Calculated properties

FeGa$_{4}$Al (I4/mcm, No. 140) by WC → M$_{tot}$ per f.u. 0.47 Bohr magnetons
Fe2SmSiC (Cmcm, no. 63) by DFT (r2SCAN) (remark: 4f moments left out) → M$_{tot}$ per f.u. 0.00 Bohr magnetons
Mg$_{36}$Ir$_{17}$Ag (P4/mmm, No. 123) by DFT (r2SCAN) → M$_{tot}$ per f.u. 0.00 Bohr magnetons
Co$_{2}$NbO$_{6}$ (P$\bar{3}$1m, No. 162) by DFT (r2SCAN) → M$_{tot}$ per f.u. 1.00 Bohr magnetons
Ga$_{2}$SiO$_{4}$F$_{2}$ (Pnma, No. 62) by hybrid DFT (HSE06) → M$_{tot}$ per f.u. 0.00 Bohr magnetons
NaCoAl$_{4}$ (Pmma, No. 51) by DFT (r2SCAN) → M$_{tot}$ per f.u. 0.00 Bohr magnetons
Ag$_{2}$In$_{2}$Se$_{3}$S (C2, No. 5) by r²SCAN+rVV10 → M$_{tot}$ per f.u. 0.00 Bohr magnetons
RbBiSiS4 (P21/c) by r²SCAN+rVV10 → M$_{tot}$ per f.u. 0.00 Bohr magnetons